AlPuF6 in #225; r²SCAN+U; electric field gradient V_zz at Al: -0.29 ×10²¹ V/m²; η_Q(Al): 0.00; absolute value of eQV_zz/h at the aluminum nucleus: 1.04 MHz; max. NQR freq. (Al): 0.311 MHz; electric field gradient V_zz at F: 8.62 ×10²¹ V/m²; η_Q(F): 0.02
Mg3Ru3Ge2Si in #189; DFT (r2SCAN); ε_2^inter(3 eV): 19; ε_2^inter(5 eV): 6.6